First-principles data

Task: estimate the r2SCAN meta-GGA result for Ni6Ho3Si2 [#229].
Answer: electron population outside the atomic regions per formula unit 0.17

Task: estimate the r2SCAN meta-GGA result for NiLa2SrTe5 [#8].
Answer: maximum local magnetic moment 1.12 μB, net magnetization 0.00 T and energy by which FM order is favored over the best competing order -59 meV per magnetic atom